Crystal	Symmetry	Theory	Remark	Result
KFeHf2O6	Amm2	r2SCAN	not the ground state	volume of the conventional unit cell 275.8 Å³; number of formula units Z 2
Na2Ca2Cu5O10	C2/m	r2SCAN	-	unit cell volume (38 atoms) 466.6 Å³
NbCoGa2	P4/mmm	HISS	-	volume of the unit cell (Z = 1) 56.71 Å³
Ba2TiTa2O6(BO3)2	R-3	r2SCANh	-	unit-cell volume (hexagonal axes) 763.2 Å³; number of formula units Z 3; volume per atom 13.39 Å³
Mg16CuGe16Sb31	P2	HSEsol	-	unit cell volume 1937 Å³; number of atoms in the cell 64; volume per atom 30.26 Å³
TlGeIO6	P312	r2SCAN	-	unit cell volume 140.0 Å³; number of formula units Z 1
AlTe	P63/mmc	HSE06+D3	-	volume of the conventional unit cell (8 atoms) 235.8 Å³
SrNbO2	I4/mmm	r2SCAN	-	cell volume (160 atoms) 2434 Å³
Pb2HfTiO6	I4/m	SevenNet-l3i5 (machine-learned potential)	-	unit-cell volume 266.2 Å³; number of formula units Z 2
HfZrTaNbSn2	C2	r2SCAN+SOC	-	cell volume 252.1 Å³; number of formula units Z 2; volume per atom 21.01 Å³
Li3Zr8N12	Cmmm	r2SCAN	-	unit cell volume (Z = 2) 564.0 Å³
LaIrBr	P-3m1	r2SCAN+rVV10	-	volume of the conventional unit cell (6 atoms) 173.0 Å³
MoAg2	R-3m	r2SCAN	-	cell volume V (hexagonal axes) 148.7 Å³; number of atoms in the cell 9
TiSi3O8	P-4m2	r2SCAN	-	conventional cell volume 223.0 Å³; number of atoms in the cell 12
bcc Ag	-	PBE	-	volume of the unit cell (2 atoms) 36.08 Å³
PbGeAs2	R3m	PBE+D3(BJ)	-	cell volume (hexagonal axes) 360.0 Å³; number of atoms in the cell 12